Calculated properties

With r2SCAN, we obtain for La2Ir5B4 (space group Fmmm) a unit cell volume (44 atoms) of 637.1 Å³.
With PBEsol, we obtain for trigonal Ga4NSb3 (space group P3m1, trigonal) a unit cell volume (Z = 1) of 192.3 Å³.
With BLYP, we obtain for tetragonal BaPd2PAs (space group P4mm, tetragonal) a unit cell volume of 118.3 Å³ and a number of atoms in the cell of 5.
Calculations on orthorhombic FeCo2Sn3 (space group Cmmm, orthorhombic) with PET-OMat-S (machine-learned potential) yield a unit cell volume of 211.0 Å³, a number of atoms in the cell of 12 and a volume per atom of 17.58 Å³.